{"compound": "B1 magnesium oxide", "system": "Mg-site Na, in the growth that favours it most", "method": "r2SCAN with HSE06 band edges", "remark": "further charges may be stable", "formation energy for EF in the middle of the band gap [eV]": -0.68}
{"compound": "CaSnBi", "space_group": "Cmcm", "method": "r2SCAN+rVV10", "total DOS at the Fermi energy calculated with SOC [per eV per atom]": 0.54}
{"compound": "LaB4C4", "space_group": "P-6m2", "system": "+2.4% biaxial strain in the (0001) plane", "method": "HSE06", "near-Fermi-level density of states (DOS, window half-width ≈ 0.2 eV) [states/eV per atom]": 0.292}
{"compound": "C₈H₁₂O₂", "space_group": "P-1, no. 2", "method": "r2SCAN+rVV10", "C11 [GPa]": 18.1, "C12 [GPa]": 6.5, "C13 [GPa]": 9.9, "C22 [GPa]": 23.7, "C23 [GPa]": 7.9, "C33 [GPa]": 20.9}
{"compound": "Bi₃SbS₆(100) surface", "space_group": "Cmc2₁, no. 36", "system": "10.9 Å film", "method": "HSE06", "remark": "doubtful: the cells may differ in a second way, such as a distortion that only some of them made, so their differences needn't come from the stated change", "E_vac − E_VBM [eV]": 5.7}
{"compound": "AgNpCl6", "space_group": "R-3", "method": "r2SCAN+rVV10", "site-projected magnetic moment of Ag [μ_B]": -0.07, "site-projected magnetic moment of Np [μ_B]": 2.24, "site-projected magnetic moment of Cl [μ_B]": -0.06}
{"compound": "3R-zirconium dichloride", "space_group": "R3m, no. 160", "method": "vdW-DF3-opt2", "calculated direct band gap [eV]": 1.48}
{"compound": "C₂HgN₂Se₂", "space_group": "C2/m, no. 12", "system": "at 1 GPa", "method": "TM", "hole eff. mass (directional harmonic avg.) [mₑ]": 1.006}
{"compound": "CoRh2Pt", "space_group": "P4/mmm", "method": "r²SCAN", "Co 3d orbital occupancy per atom": 7.5, "occupied Co 3d band center relative to the Fermi level [eV]": -2.96, "Rh 4d orbital occupancy per atom": 8.3, "occupied Rh 4d band center relative to the Fermi level [eV]": -2.90, "Pt 5d orbital occupancy per atom": 8.9, "occupied Pt 5d band center relative to the Fermi level [eV]": -3.86}
{"compound": "V₄SrBaN₈", "space_group": "P-31m, no. 162", "system": "at 300 K", "method": "r²SCAN", "lattice thermal conductivity along the a axis [W/mK]": 7.0, "LTC along the b-axis [W/mK]": 7.0, "c-axis lattice thermal conductivity [W/mK]": 2.6}
{"compound": "AgPS", "space_group": "Pnma, no. 62", "system": "mobile holes (h⁺)", "method": "r2SCAN + spin-orbit coupling", "remark": "The undoped crystal's own electrons and holes change the coefficient by 10 μV/K or more up to 10¹⁹ per cm³ at 600 K and up to 10²⁰ at 900 K, and the second set's often at heavier doping and lower temperature too. Those values, of which some even have their sign reversed, hang on the gap, and on giving electrons and holes the same relaxation time. r2SCAN usually makes a gap too narrow. HSE06 gives these bands a gap of 0.89 eV", "Seebeck coefficient at 900 K and a carrier concentration of 1e+18 cm⁻³ [μV/K]": -72, "Seebeck coefficient at 900 K and a carrier concentration of 1e+19 cm⁻³ [μV/K]": 15, "Seebeck coefficient at 900 K and a carrier concentration of 1e+20 cm⁻³ [μV/K]": 180, "Seebeck coefficient at 900 K and a carrier concentration of 1e+21 cm⁻³ [μV/K]": 74}
{"compound": "NbMg₂B₆", "space_group": "P6/mmm, no. 191", "method": "anisotropic Eliashberg theory in r2SCAN", "r2SCAN superconducting critical temperature from the anisotropic Eliashberg equations [K]": 45.7}